Simulation summary

* Cs2LiCrS4 [Fddd]: r2SCAN+rVV10 magnetization M 0.12 μ_B/atom
* CZTS [I-4, #82], p-type carriers: r2SCAN + spin-orbit coupling (remark: The undoped crystal's own electrons and holes change the coefficient by 10 μV/K or more up to 10¹⁸ per cm³ at 600 K and up to 10¹⁹ at 900 K, and the second set's often at heavier doping and lower temperature too. Those values, of which some even have their sign reversed, hang on the gap, and on giving electrons and holes the same relaxation time. r2SCAN usually makes a gap too narrow. HSE06 gives these bands a gap of 1.32 eV) Seebeck coefficient S at T = 300 K and doping concentration 1e+18 cm⁻³ 556 uV/K, Seebeck coefficient S at T = 300 K and doping concentration 1e+19 cm⁻³ 364 uV/K, Seebeck coefficient S at T = 300 K and doping concentration 1e+20 cm⁻³ 201 uV/K, Seebeck coefficient S at T = 300 K and doping concentration 1e+21 cm⁻³ 76 uV/K
* B2 VFe, -3% biaxial strain in the (001) plane: DFT (PBEsol) DOS within ~0.2 eV of E_F 1.357 states/eV per atom, average v_F 2.700 10⁵ m/s, DOS spin polarization near E_F 50.26 %, largest atomic spin magnetic moment 0.753 μ_B, direction-averaged in-plane stress σ_ip (positive for tension) -5.427 GPa [experiment: unstrained VFe (Pm-3m): ordered moment = 0.9 μB (for Fe, ordered alloy, sublattice average, slight atomic disorder, neutron diffraction)]
* Cu6LaBa2 [P6/mmm, #191]: DFT (r2SCAN) distance between nearest copper atoms 2.46 Å, NN La–Cu separation 3.23 Å, NN Ba–Cu separation 3.30 Å
* Au2Cu2Si [Fmm2, #42]: DFT (r2SCAN) Cu-site V_zz -1.05 ×10²¹ V/m², Cu quadrupolar coupling magnitude 5.57 MHz, highest ν_NQR(Cu) 2.79 MHz, Si-site V_zz -2.77 ×10²¹ V/m²
* Tl2Mg2S3 [R-3m]: DFT (r2SCAN) mass density 5.57 g/cm3, energy above the convex hull of competing phases 28 meV/atom, crystal binding energy relative to isolated atoms 3.47 eV/atom
* lead tellurite [P41, #76], temperature: 300: Boltzmann equation in PET-MAD, on a structure that the potential relaxed and DFT didn't coherence fraction κ_C/κ_L at 300 K (MLIP, BTE) 46.63 %, four-phonon scattering fraction for heat-carrying phonons at 300 K (BTE, MLIP) 18.8 %, mean free path above which phonons carry half of the heat at 300 K (Boltzmann transport, machine-learned potential) 4.1 nm, lattice contribution to the a-axis thermal conductivity at 300 K (MLFF + BTE) 0.65 W m⁻¹ K⁻¹, lattice thermal conductivity along the b axis at 300 K from the Boltzmann transport equation with a machine-learning potential 0.65 W m⁻¹ K⁻¹, c-axis phonon thermal conductivity κ_ph at T = 300 K (Boltzmann transport equation, MLFF) 0.66 W m⁻¹ K⁻¹
* La5Y7 [C2/m]: DFT (r2SCAN) volume 35.4 Å3/atom